Calculated properties

With r²SCAN+rVV10, we obtain for MgMnCu2S4 (I-42m) (remark: doubtful: it includes the strain energy of another functional's geometry) a formation energy of -0.8 eV/atom.
With PBEsol+DMFT, we obtain for a chlorine-on-sulfur substitution in AgCu2GaS4 (I-42m) (1 out of 16) a largest lasting moment of a d shell in the paramagnet of 0.030 μB and a largest instantaneous moment of a d shell of 0.458 μB.